{"compound": "In2ZrF6", "space_group": "C2/m", "method": "PET-MAD-S 1.6 (machine-learned potential)", "volume of the unit cell (18 atoms) [Å³]": 349.4}
{"compound": "BaSnP", "space_group": "P4/nmm", "method": "optB86b-vdW", "cell volume (Z = 2) [Å³]": 191.5}
{"compound": "(NH4)3RbSn4Cl12", "space_group": "P1", "method": "r2SCAN meta-GGA", "cell volume V [Å³]": 685.4, "number of formula units Z": 1}
{"compound": "Ra2WO5", "space_group": "Pnma", "method": "r2SCAN+rVV10", "volume of the unit cell (32 atoms) [Å³]": 512.6}
{"compound": "Rb3Ag2FeCl9", "space_group": "P-3m1", "method": "r2SCAN+U+rVV10", "conventional cell volume [Å³]": 384.8, "number of formula units Z": 1}
{"compound": "As8O13", "space_group": "R3m", "method": "r2SCAN meta-GGA", "volume of the conventional unit cell (hexagonal axes, Z = 3) [Å³]": 1065}
{"compound": "Hg2ZnS2Se", "space_group": "Cm", "method": "PET-MAD-S 1.6 (machine-learned potential)", "unit-cell volume [Å³]": 297.4, "number of atoms in the cell": 12}
{"compound": "BiBeCl5", "space_group": "P2_1/c", "method": "r2SCAN+rVV10", "volume of the conventional unit cell (Z = 4) [Å³]": 730.0, "volume per atom [Å³]": 26.07}
{"compound": "Sr6Mn2Fe2O13", "space_group": "P4/mmm", "method": "r2SCAN+U", "cell volume V [Å³]": 296.9, "number of formula units Z": 1, "volume per atom [Å³]": 12.91}
{"compound": "orthorhombic perovskite barium metatitanate", "method": "DFT (PBEsol)", "cell volume [Å³]": 126.9, "number of atoms in the cell": 10}
{"compound": "dipotassium hexafluorostannate", "space_group": "P-3m1", "method": "WC", "unit-cell volume [Å³]": 140.1, "number of atoms in the cell": 9}
{"compound": "Rh3Sn4", "space_group": "R-3m", "method": "SevenNet-l3i5 (machine-learned potential)", "unit cell volume (hexagonal axes, 21 atoms) [Å³]": 433.5}